Calculated properties

- NbIr$_{5}$Al$_{4}$ in P4/mmm: r2SCAN meta-GGA plasma frequency 5.27 eV, rms Fermi velocity 9.00 ×10⁵ m/s, resistivity times mean free path 16.7 ×10⁻¹⁶ Ω m², lowest plasma frequency 4.85 eV, highest plasma frequency 5.47 eV, resistivity times mean free path along best axis 15.0 ×10⁻¹⁶ Ω m²
- SrAu$_{2}$Si in Cmcm: r2SCAN meta-GGA plasma frequency 3.70 eV, rms Fermi velocity 6.00 ×10⁵ m/s, resistivity times mean free path 22.6 ×10⁻¹⁶ Ω m², lowest plasma frequency 2.90 eV, highest plasma frequency 4.17 eV, resistivity times mean free path along best axis 18.8 ×10⁻¹⁶ Ω m²